| Crystal | Space group | Case | Theory | Remark | Result |
|---|---|---|---|---|---|
| ScInN2 (scandium indium nitride) | R3m | - | r²SCAN | without LO-TO splitting | highest zone-center phonon frequency 595 cm⁻¹ |
| I41/amd MoB(001) on Cmcm HfSi2(010) | - | - | r²SCAN+rVV10 | - | work of separation 3.77 J/m²; shortest distance across 2.00 Å; contact potential 0.444 eV |
| wurtzite GaN | P63mc | Sc on Ga's site next to interstitial H | r²SCAN | - | metastable transition level above valence band (0/-1) 1.10 eV |
| K3VO3S | P21/m | interstitial O | HSE | further charges may be stable | transition level above valence band (+1/0) 0.71 eV; transition level below conduction band (+1/0) 3.62 eV; transition level above valence band (0/-2) 3.24 eV; transition level below conduction band (0/-2) 1.09 eV |
| Rb2WSCl5 | I4mm | - | r²SCAN+U+rVV10 | - | volume 26.9 Å³ per atom |
| AgIn2SbTe2 | I-4m2 | hole transport | HSE06+SOC | - | Seebeck coefficient at 900 K (doping 1e+18 per cm³) -79 μV/K; Seebeck coefficient at 900 K (doping 1e+19 per cm³) 285 μV/K; Seebeck coefficient at 900 K (doping 1e+20 per cm³) 206 μV/K; Seebeck coefficient at 900 K (doping 1e+21 per cm³) 78 μV/K |
| MgFeBr4 (magnesium iron bromide) | C2/m | - | HSE | - | sizes of the largest moments within atomic spheres (Fe) 3.65 μB |
| ScZnGa intermetallic | P6_3/mmc | - | r²SCAN | - | interband ε2 (0.5 eV) 66; interband ε2 (0.75 eV) 25; interband ε2 (1 eV) 20; interband ε2 (1.25 eV) 21; interband ε2 (1.5 eV) 20; interband ε2 (2 eV) 13 |
| HfRh4In2Si | P4/mmm | - | HSE | - | lowest optical phonon at the zone centre (negative if imaginary) 87.47 cm⁻¹ |
| C14H12CaN2O10 | P-1 | - | r²SCAN+rVV10 | - | electrons per atom (filled shells, C 2p) 2.6; band centre from the valence band top (filled shells, C 2p) -4.38 eV; electrons per atom (filled shells, O 2p) 4.7; band centre from the valence band top (filled shells, O 2p) -3.02 eV; electrons per atom (filled shells, N 2p) 1.8; band centre from the valence band top (filled shells, N 2p) -7.50 eV |
| P4_2/mnm RuO2 (110)/I4_1/amd MoB (001) junction | - | - | r²SCAN+rVV10 | - | work of separation 2.97 J/m²; shortest distance across 1.38 Å; contact potential 0.789 eV |
| LiScSn2O6 (lithium scandium tin oxide) | R3 | -2.4% axial strain in the [0001] direction | HSE | - | lowest optical phonon at the zone centre (negative if imaginary) 179.0 cm⁻¹ |
| SrSnO3/BiSc0.25In0.75O3 (substrate: BiSc0.25In0.75O3(001)) | - | - | a dielectric-dependent hybrid+SOC | this method failed a lab check: barrier for electrons | electron barrier from the first layer into the second 0.735 eV |
| wurtzite zinc(II) oxide | P6_3mc | Si_Zn defect, Δμ at the growth limit of lowest defect ΔHf | r²SCAN with HSE06 band edges | further charges may be stable | formation energy with Fermi level in mid gap -1.54 eV |
| Hf2Ti intermetallic | Pnma | - | r²SCAN | - | electrons per atom (filled shells, Hf 5d) 3.1; band centre from the Fermi level (filled shells, Hf 5d) -1.81 eV; electrons per atom (filled shells, Ti 3d) 2.9; band centre from the Fermi level (filled shells, Ti 3d) -1.37 eV |
| Ag2SnTeS2 | Cmc2_1 | - | r²SCAN+rVV10 | - | elastic constant (C11) 66.7 GPa; elastic constant (C12) 40.2 GPa; elastic constant (C13) 42.3 GPa; elastic constant (C22) 64.0 GPa; elastic constant (C23) 42.9 GPa; elastic constant (C33) 82.8 GPa |
| FeIr5 intermetallic | Cmmm | - | r²SCAN | - | states at the Fermi level 0.77 per eV per atom |
| NaTl2HoI6 (sodium thallium holmium iodide) | R3 | - | HSE | 4f levels left out | calculated band gap 4.01 eV |
| Zr2Rh5Ge | Pbam | - | r²SCAN | - | reflectance (450 nm) 55 %; reflectance (550 nm) 54 %; reflectance (633 nm) 55 %; reflectance (650 nm) 55 % |
| LuPdAs (lutetium palladium arsenide) | P-62m | - | r²SCAN | - | reflectance (450 nm) 44 %; reflectance (550 nm) 43 %; reflectance (633 nm) 48 %; reflectance (650 nm) 48 % |
| Ta3Pd2Zn intermetallic | P4mm | - | optB86b-vdW | doubtful: it includes the strain energy of another functional's geometry | formation energy -0.24 eV per atom |
| C12H17NOZn | P-1 | - | r²SCAN+rVV10 | - | mean electron effective mass 5.50 electron masses |
| IrPt12Ga3 intermetallic | P4/mmm | - | GGA-PBEsol | - | density of states within about 0.4 eV of the Fermi level 0.850 states/eV per atom; spin polarisation near the Fermi level -0.80 %; largest spin moment on one atom 0.352 μB |
| WO3 | Cmcm | holes | r²SCAN+SOC | - | highest power factor over relaxation time (300 K) 31 ×10¹⁰ W/(m K² s); highest power factor over relaxation time (600 K) 61 ×10¹⁰ W/(m K² s); highest power factor over relaxation time (900 K) 86 ×10¹⁰ W/(m K² s) |